DFT results

[r²SCAN with spin–orbit coupling] K3AcNb2O8 [P-3m1]: valence-band spin splitting Δv = 0.00 meV, linear spin-splitting coefficient for holes = 0.00 eV Å, spin-splitting energy ΔE (CB) = 0.00 meV, linear spin-splitting coefficient of the conduction band = 0.00 eV Å
[r²SCAN with spin–orbit coupling] C8H7NO6 [P21/m]: valence-band spin splitting Δv = 0.00 meV, linear spin-splitting coefficient for holes = 0.00 eV Å, spin-splitting energy ΔE (CB) = 0.00 meV, linear spin-splitting coefficient of the conduction band = 0.00 eV Å
[r²SCAN with spin–orbit coupling] BaSn2S3 [P2_1/m]: valence-band spin splitting Δv = 0.00 meV, linear spin-splitting coefficient for holes = 0.00 eV Å, spin-splitting energy ΔE (CB) = 0.00 meV, linear spin-splitting coefficient of the conduction band = 0.00 eV Å
[r²SCAN with spin–orbit coupling] C4H10Cl2N10Zn [C2/c]: valence-band spin splitting Δv = 0.00 meV, linear spin-splitting coefficient for holes = 0.00 eV Å, spin-splitting energy ΔE (CB) = 0.00 meV, linear spin-splitting coefficient of the conduction band = 0.00 eV Å
[r²SCAN with spin–orbit coupling] Na2CdF4 [Pbam]: valence-band spin splitting Δv = 0.00 meV, linear spin-splitting coefficient for holes = 0.00 eV Å, spin-splitting energy ΔE (CB) = 0.00 meV, linear spin-splitting coefficient of the conduction band = 0.00 eV Å
[r²SCAN with spin–orbit coupling] K3Na(SeO4)2 [C2/c]: valence-band spin splitting Δv = 0.00 meV, linear spin-splitting coefficient for holes = 0.00 eV Å, spin-splitting energy ΔE (CB) = 0.00 meV, linear spin-splitting coefficient of the conduction band = 0.00 eV Å
[r²SCAN with spin–orbit coupling] Rb4Cl3F [Cmmm]: valence-band spin splitting Δv = 0.00 meV, linear spin-splitting coefficient for holes = 0.00 eV Å, spin-splitting energy ΔE (CB) = 0.00 meV, linear spin-splitting coefficient of the conduction band = 0.00 eV Å
[r²SCAN with spin–orbit coupling] C18H6Mg3O12 [R-3]: valence-band spin splitting Δv = 0.00 meV, linear spin-splitting coefficient for holes = 0.00 eV Å, spin-splitting energy ΔE (CB) = 0.00 meV, linear spin-splitting coefficient of the conduction band = 0.00 eV Å
[r²SCAN with spin–orbit coupling] scandium(III) selenide [R-3m]: valence-band spin splitting Δv = 0.00 meV, linear spin-splitting coefficient for holes = 0.00 eV Å, spin-splitting energy ΔE (CB) = 0.00 meV, linear spin-splitting coefficient of the conduction band = 0.00 eV Å
[r²SCAN with spin–orbit coupling] CdBr [C2/m]: valence-band spin splitting Δv = 0.00 meV, linear spin-splitting coefficient for holes = 0.00 eV Å, spin-splitting energy ΔE (CB) = 0.00 meV, linear spin-splitting coefficient of the conduction band = 0.00 eV Å
[r²SCAN with spin–orbit coupling] Tl3Cd2F7 [I4/mmm]: valence-band spin splitting Δv = 0.00 meV, linear spin-splitting coefficient for holes = 0.00 eV Å, spin-splitting energy ΔE (CB) = 0.00 meV, linear spin-splitting coefficient of the conduction band = 0.00 eV Å
[r²SCAN with spin–orbit coupling] ordered In0.5Al0.5WO4 [P-3m1]: valence-band spin splitting Δv = 0.00 meV, linear spin-splitting coefficient for holes = 0.00 eV Å, spin-splitting energy ΔE (CB) = 0.00 meV, linear spin-splitting coefficient of the conduction band = 0.00 eV Å
[r²SCAN with spin–orbit coupling] Rb2AgSnBr5 [Cmc2_1]: valence-band spin splitting Δv = 28 meV, spin-splitting energy ΔE (CB) = 40 meV, linear spin-splitting coefficient of the conduction band = 0.15 eV Å
[r²SCAN with spin–orbit coupling] C15H14N2OS2 [P-1]: valence-band spin splitting Δv = 0.00 meV, linear spin-splitting coefficient for holes = 0.00 eV Å, spin-splitting energy ΔE (CB) = 0.00 meV, linear spin-splitting coefficient of the conduction band = 0.00 eV Å
[r²SCAN with spin–orbit coupling] C13H9IN2O2 [P-1]: valence-band spin splitting Δv = 0.00 meV, linear spin-splitting coefficient for holes = 0.00 eV Å, spin-splitting energy ΔE (CB) = 0.00 meV, linear spin-splitting coefficient of the conduction band = 0.00 eV Å
[r²SCAN with spin–orbit coupling] Zn4B6O13 [I-43m]: valence-band spin splitting Δv = 0.00 meV, spin-splitting energy ΔE (CB) = 0.00 meV
[r²SCAN with spin–orbit coupling] C14H14N4O4 [P-1]: valence-band spin splitting Δv = 0.00 meV, linear spin-splitting coefficient for holes = 0.00 eV Å, spin-splitting energy ΔE (CB) = 0.00 meV, linear spin-splitting coefficient of the conduction band = 0.00 eV Å
[r²SCAN with spin–orbit coupling] Sc(OH)Br2·5H2O [P-1]: valence-band spin splitting Δv = 0.00 meV, linear spin-splitting coefficient for holes = 0.00 eV Å, spin-splitting energy ΔE (CB) = 0.00 meV, linear spin-splitting coefficient of the conduction band = 0.00 eV Å
[r²SCAN with spin–orbit coupling] PaOTeBr [R3m]: valence-band spin splitting Δv = 0.00 meV, spin-splitting energy ΔE (CB) = 310 meV
[r²SCAN with spin–orbit coupling] C8H20AlN3 [P-1]: valence-band spin splitting Δv = 0.00 meV, linear spin-splitting coefficient for holes = 0.00 eV Å, spin-splitting energy ΔE (CB) = 0.00 meV, linear spin-splitting coefficient of the conduction band = 0.00 eV Å
[r²SCAN with spin–orbit coupling] BaMgTe2O7 [Ama2]: valence-band spin splitting Δv = 0.00 meV, spin-splitting energy ΔE (CB) = 1 meV
[r²SCAN with spin–orbit coupling] YBiGeO5 [Pbca]: valence-band spin splitting Δv = 0.00 meV, linear spin-splitting coefficient for holes = 0.00 eV Å, spin-splitting energy ΔE (CB) = 0.00 meV, linear spin-splitting coefficient of the conduction band = 0.00 eV Å
[r²SCAN with spin–orbit coupling] FrPaAs2 [R-3m]: valence-band spin splitting Δv = 0.00 meV, linear spin-splitting coefficient for holes = 0.00 eV Å, spin-splitting energy ΔE (CB) = 0.00 meV, linear spin-splitting coefficient of the conduction band = 0.00 eV Å
[r²SCAN with spin–orbit coupling] hexagonal bismuth phosphate [P3_121]: valence-band spin splitting Δv = 4 meV, linear spin-splitting coefficient for holes = 0.12 eV Å, spin-splitting energy ΔE (CB) = 0.00 meV
[r²SCAN with spin–orbit coupling] MgP2 [Pna2_1]: valence-band spin splitting Δv = 0.00 meV, spin-splitting energy ΔE (CB) = 1 meV
[r²SCAN with spin–orbit coupling] LiPbInCl6 [P-31c]: valence-band spin splitting Δv = 0.00 meV, linear spin-splitting coefficient for holes = 0.00 eV Å, spin-splitting energy ΔE (CB) = 0.00 meV, linear spin-splitting coefficient of the conduction band = 0.00 eV Å
[r²SCAN with spin–orbit coupling] TlCaZrF7 [Cmcm]: valence-band spin splitting Δv = 0.00 meV, linear spin-splitting coefficient for holes = 0.00 eV Å, spin-splitting energy ΔE (CB) = 0.00 meV, linear spin-splitting coefficient of the conduction band = 0.00 eV Å
[r²SCAN with spin–orbit coupling] C4H9N7 [P2_1/m]: valence-band spin splitting Δv = 0.00 meV, linear spin-splitting coefficient for holes = 0.00 eV Å, spin-splitting energy ΔE (CB) = 0.00 meV, linear spin-splitting coefficient of the conduction band = 0.00 eV Å
[r²SCAN with spin–orbit coupling] Rb2LiSb [Cmcm]: valence-band spin splitting Δv = 0.00 meV, linear spin-splitting coefficient for holes = 0.00 eV Å, spin-splitting energy ΔE (CB) = 0.00 meV, linear spin-splitting coefficient of the conduction band = 0.00 eV Å
[r²SCAN with spin–orbit coupling] cubic potassium hexahydridosilicate [Fm-3m]: valence-band spin splitting Δv = 0.00 meV, linear spin-splitting coefficient for holes = 0.00 eV Å, spin-splitting energy ΔE (CB) = 0.00 meV, linear spin-splitting coefficient of the conduction band = 0.00 eV Å
[r²SCAN with spin–orbit coupling] lanthanum(III) selenide [Pnma]: valence-band spin splitting Δv = 0.00 meV, linear spin-splitting coefficient for holes = 0.00 eV Å, spin-splitting energy ΔE (CB) = 0.00 meV, linear spin-splitting coefficient of the conduction band = 0.00 eV Å
[r²SCAN with spin–orbit coupling] NaSr3NbO6 [R-3c]: valence-band spin splitting Δv = 0.00 meV, linear spin-splitting coefficient for holes = 0.00 eV Å, spin-splitting energy ΔE (CB) = 0.00 meV, linear spin-splitting coefficient of the conduction band = 0.00 eV Å